DFT results

We ran PET-OMat-S (machine-learned potential) on Cu4NaS3Se (space group P3m1) and found that its ω_max(Γ) of the simulation cell is 335.1 cm-1. We ran r²SCAN with HSE06 band edges on Mg on Ge's site in ilmenite-type MgGeO3 (space group R-3) (in the growth that favours it most) (remark: further charges may be stable) and found that its defect formation energy E^f for a mid-gap Fermi level is 2.32 eV.